Computed values

GGA-PBE run on monoclinic InGaO3 (C2/m) finished: unit cell volume (Z = 4) = 241.4 Å³
r2SCAN+D4 run on I7Sc6Te7V (R32, #155) finished: unit cell volume (hexagonal axes) = 4395 Å³, number of atoms in the cell = 126